Simulation summary

Calculations on In<sub>5</sub>N<sub>2</sub>P<sub>3</sub> (R3m) with MACE-MPA-0 (machine-learned potential) yield a unit cell volume (hexagonal axes, Z = 3) of 657.9 Å³ and a volume per atom of 21.93 Å³.

Calculations on aluminium oxide hydroxide (R3m) with DFT (PBEsol) yield a volume of the conventional unit cell (hexagonal axes) of 93.60 Å³, a number of formula units Z of 3 and a volume per atom of 7.800 Å³.

With PET-OMat-S (machine-learned potential), we obtain for Hf3Ni4 (R-3) a volume of the conventional unit cell (hexagonal axes, Z = 6) of 636.5 Å³ and a volume per atom of 15.16 Å³.

Calculations on HgWO4 (Pnc2) with r²SCANh yield a cell volume V of 154.1 Å³, a number of formula units Z of 2 and a volume per atom of 12.84 Å³.

With PET-OMat-S (machine-learned potential), we obtain for SmAlH6 (R-3m) a unit cell volume (hexagonal axes) of 214.9 Å³, a number of atoms in the cell of 24 and a volume per atom of 8.955 Å³.

Calculations on 15R-carborundum with DFT (PBE) yield a conventional cell volume (hexagonal axes) of 314.7 Å³ and a number of formula units Z of 15.

With r2SCAN meta-GGA, we obtain for AgInTe2 (I-42d) a cell volume V (Z = 4) of 545.5 Å³.

Calculations on Ti<sub>2</sub>WCu (P4/mmm) with HSE06 hybrid DFT yield a unit cell volume (4 atoms) of 61.28 Å³.

With PET-OMat-S (machine-learned potential), we obtain for Cd<sub>4</sub>TaNbN<sub>6</sub> (C2) a cell volume (24 atoms) of 368.6 Å³.

With MACE-MPA-0 (machine-learned potential), we obtain for Sr2ZrRuO6 (I4/m) a unit cell volume of 269.6 Å³ and a number of formula units Z of 2.

Calculations on MgC7 (Cmmm) with r2SCAN meta-GGA yield a cell volume of 285.8 Å³ and a number of atoms in the cell of 32.

With r²SCAN+rVV10, we obtain for ZnSnAsP (I212121) a unit cell volume of 377.9 Å³ and a number of atoms in the cell of 16.

Calculations on Sr2Rh (Fm-3m) with TM yield a unit-cell volume (Z = 4) of 384.5 Å³.

With DFT (PBEsol), we obtain for Sr<sub>5</sub>Ca<sub>3</sub>Ni<sub>2</sub>S<sub>12</sub> (R32) a volume of the unit cell (hexagonal axes) of 1451 Å³ and a number of atoms in the cell of 66.

With r2SCAN meta-GGA, we obtain for Mg<sub>5</sub>Zn (Cm) a cell volume V (12 atoms) of 250.0 Å³ and a volume per atom of 20.83 Å³.

With r2SCAN meta-GGA, we obtain for beryllium tungstate (F-43m) a cell volume of 479.1 Å³ and a number of atoms in the cell of 24.

Calculations on ZrGeTe (P4/nmm) with DFT-LDA yield a volume of the conventional unit cell (6 atoms) of 124.9 Å³.

With r2SCAN meta-GGA, we obtain for MgGeAsP (I2<sub>1</sub>2<sub>1</sub>2<sub>1</sub>) a cell volume V of 372.9 Å³, a number of atoms in the cell of 16 and a volume per atom of 23.31 Å³.

Calculations on Pa<sub>2</sub>CrSi<sub>2</sub> (C2/m) with r2SCAN meta-GGA yield a unit cell volume (Z = 4) of 388.8 Å³.

With SevenNet-l3i5 (machine-learned potential), we obtain for La4ZnAg2Ga (R-3m) a cell volume (hexagonal axes) of 665.3 Å³ and a number of atoms in the cell of 24.

Calculations on SnO (Fm-3m) with DFT (PBEsol) yield a unit-cell volume of 128.0 Å³ and a number of formula units Z of 4.

With r2SCAN meta-GGA, we obtain for TmMoO<sub>4</sub>Br (P-1) a unit cell volume (28 atoms) of 482.2 Å³ and a volume per atom of 17.22 Å³.

Calculations on NbGaSi (Cmcm) with r2SCAN meta-GGA yield a conventional cell volume (12 atoms) of 184.8 Å³.

With DFT (PBE), we obtain for AuAg<sub>8</sub>In<sub>2</sub>Sb (Amm2) a unit cell volume of 468.4 Å³ and a number of atoms in the cell of 24.

With r2SCAN meta-GGA, we obtain for Cd<sub>3</sub>Hg<sub>2</sub>SSe<sub>4</sub> (R3m) a cell volume (hexagonal axes) of 854.9 Å³ and a number of atoms in the cell of 30.

With MS2, we obtain for Cs<sub>5</sub>P<sub>5</sub>Se<sub>12</sub> (P-4) a unit-cell volume of 1541 Å³, a number of atoms in the cell of 44 and a volume per atom of 35.03 Å³.

With r2SCAN meta-GGA, we obtain for Ba<sub>3</sub>SrCa<sub>2</sub>S<sub>6</sub> (Cm) a cell volume of 689.0 Å³, a number of formula units Z of 2 and a volume per atom of 28.71 Å³.

Calculations on PtLiZn (I4mm) with PET-OMat-S (machine-learned potential) yield a volume of the unit cell of 83.19 Å³ and a number of atoms in the cell of 6.

With r²SCAN+D4, we obtain for GeCl3 (R-3) a unit cell volume (hexagonal axes) of 732.2 Å³, a number of atoms in the cell of 24 and a volume per atom of 30.51 Å³.

With r²SCAN+rVV10, we obtain for stannite copper cadmium germanium selenide a unit cell volume of 364.0 Å³ and a number of formula units Z of 2.

With r²SCAN+rVV10, we obtain for Cd<sub>4</sub>SSe<sub>3</sub> (Pmm2) a unit cell volume of 220.1 Å³, a number of atoms in the cell of 8 and a volume per atom of 27.51 Å³.

Calculations on Li (Im-3m) with r2SCAN meta-GGA yield a volume of the unit cell (2 atoms) of 42.36 Å³.